Simulation summary

PET-OMat-S (machine-learned potential) run on InGaAl2Sb4 (I-4) finished: volume of the unit cell = 506.5 Å³, number of formula units Z = 2, volume per atom = 31.65 Å³